Calculated properties

1. zinc-blende SnC [F-43m, cubic]: DFT-PBE conventional cell volume (8 atoms) 132.5 Å³